DFT results

Crystal; Symmetry; Case; Functional; Remark; Result
tetragonal F5 Na1 Sn2; No. 133; -; DFT (r2SCAN); -; computed E_g^dir (with SOC) 3.83 eV
monoclinic Er2 O6 W1; No. 13; -; DFT (r2SCAN); 4f levels left out; "convex hull distance ΔE_hull 0.0 meV atom⁻¹; D_calc 9.38 g/cm³; formation enthalpy with spin-orbit coupling -3.350 eV/atom"
monoclinic As1 B3 P1 Sb1; No. 8; -1.6% uniaxial strain along [100]; DFT (r2SCAN); -; computed E_g^dir 1.241 eV
monoclinic Cu2 O3 Pb1; No. 15; -; r2SCAN+U; -; average volume per atom 13.6 Å³/atom